orthorhombic VWBC (space group Pmn21, no. 31), 1/1 SL
functional: PBEsol+DMFT
electronic heat capacity coefficient γ: 2.836 mJ/(mol K²)

alpha-titanium (Ti) (space group P63/mmc, no. 194), ε_biax = -0.5% in the (11-20) plane
functional: PBEsol+DMFT
electronic heat capacity coefficient γ: 2.693 mJ/(mol K²)
expt.: unstrained Ti (P63/mmc): Sommerfeld coefficient 3.4 mJ/(mol K²) (low-temperature calorimetry)

orthorhombic NiGe3S4 (space group Pmmm, no. 47)
functional: PBEsol+DMFT
electronic heat capacity coefficient γ: 18.576 mJ/(mol K²)

NbTaSi2C4 (space group P3m1), -2.4% uniaxial strain along [11-20]
functional: PBEsol+DMFT
electronic heat capacity coefficient γ: 7.264 mJ/(mol K²)

hexagonal CrMoP2 (space group P-6m2, no. 187), P-6m2 ordering, 19% unlike pairs
functional: PBEsol+DMFT
electronic heat capacity coefficient γ: 7.444 mJ/(mol K²)

tetragonal CsCo2P2 (space group I4/mmm, no. 139)
functional: PBEsol+DMFT
electronic heat capacity coefficient γ: 7.515 mJ/(mol K²)

orthorhombic Mo2Rh3Co3 (space group Amm2, no. 38)
functional: PBEsol+DMFT
electronic heat capacity coefficient γ: 29.712 mJ/(mol K²)

orthorhombic Hf3VSi2 (space group Cmmm, no. 65)
functional: PBEsol+DMFT
electronic heat capacity coefficient γ: 11.268 mJ/(mol K²)

monoclinic YMn3Al9 (space group C2/m, no. 12)
functional: PBEsol+DMFT
electronic heat capacity coefficient γ: 35.69 mJ/(mol K²)

rhombohedral K4PdP2 (space group R-3m, no. 166)
functional: PBEsol+DMFT
electronic heat capacity coefficient γ: 11.501 mJ/(mol K²)

trigonal BaSrRh2O6 (space group P3m1, no. 156), ε_biax = +2.4% in the (0001) plane
functional: PBEsol+DMFT
electronic heat capacity coefficient γ: 21.25 mJ/(mol K²)

tetragonal Ni2AgCu3 (space group P4/mmm, no. 123)
functional: PBEsol+DMFT
electronic heat capacity coefficient γ: 16.380 mJ/(mol K²)

tetragonal CoNi2 (space group I4/mmm, no. 139), ε_biax = -0.5% in the (001) plane
functional: PBEsol+DMFT
electronic heat capacity coefficient γ: 71.85 mJ/(mol K²)

orthorhombic Ta2MoVS8 (space group Pmm2, no. 25)
functional: PBEsol+DMFT
electronic heat capacity coefficient γ: 30.82 mJ/(mol K²)

monoclinic IrNi5 (space group C2/m, no. 12)
functional: PBEsol+DMFT
electronic heat capacity coefficient γ: 43.374 mJ/(mol K²)

CaRhAs (space group P42/mmc)
functional: PBEsol+DMFT
electronic heat capacity coefficient γ: 5.592 mJ/(mol K²)

TaRuN (space group P4/nmm)
functional: PBEsol+DMFT
electronic heat capacity coefficient γ: 5.115 mJ/(mol K²)

tetragonal FeNi5Zn2C2 (space group I4/mmm, no. 139)
functional: PBEsol+DMFT
electronic heat capacity coefficient γ: 20.12 mJ/(mol K²)

trigonal Ru4IrCo (space group P3m1, no. 156), [11-20] axis strained uniaxially by -1.6%
functional: PBEsol+DMFT
electronic heat capacity coefficient γ: 23.676 mJ/(mol K²)

NiWSb2 (space group P63/mmc)
functional: PBEsol+DMFT
electronic heat capacity coefficient γ: 4.096 mJ/(mol K²)

tetragonal Fe2AgAl3 (space group P4/mmm, no. 123)
functional: PBEsol+DMFT
electronic heat capacity coefficient γ: 25.164 mJ/(mol K²)

monoclinic Co4Ni3Ir (space group P2/m, no. 10)
functional: PBEsol+DMFT
electronic heat capacity coefficient γ: 119.92 mJ/(mol K²)

Cu3NiTe4 (space group P-43m)
functional: PBEsol+DMFT
electronic heat capacity coefficient γ: 12.272 mJ/(mol K²)

cubic ScNbCo4 (space group F-43m, no. 216), ε_biax = +2% in the (110) plane
functional: PBEsol+DMFT
electronic heat capacity coefficient γ: 26.016 mJ/(mol K²)

Fe5B2Si (space group I4/mcm)
functional: PBEsol+DMFT
electronic heat capacity coefficient γ: 70.856 mJ/(mol K²)

tetragonal CaCo2B2N (space group I4/mmm, no. 139)
functional: PBEsol+DMFT
electronic heat capacity coefficient γ: 21.600 mJ/(mol K²)

trigonal TiSnO (space group P3m1, no. 156), in the HfSnO lattice
functional: PBEsol+DMFT
electronic heat capacity coefficient γ: 7.869 mJ/(mol K²)

tetragonal Ta5Fe (space group P4/mmm, no. 123), (110)-oriented surface, 9.0 Å slab
functional: PBEsol+DMFT
electronic heat capacity coefficient γ: 24.804 mJ/(mol K²)

cubic Co3Si (space group Fm-3m, no. 225)
functional: PBEsol+DMFT
electronic heat capacity coefficient γ: 88.52 mJ/(mol K²)

orthorhombic V2SSe3 (space group Pmn21, no. 31), in the Sn2SSe3 lattice
functional: PBEsol+DMFT
electronic heat capacity coefficient γ: 117.00 mJ/(mol K²)

orthorhombic Hf2TiN (space group Immm, no. 71)
functional: PBEsol+DMFT
electronic heat capacity coefficient γ: 5.312 mJ/(mol K²)

trigonal Ta3NbIr2Al6 (space group P3m1, no. 156)
functional: PBEsol+DMFT
electronic heat capacity coefficient γ: 18.10 mJ/(mol K²)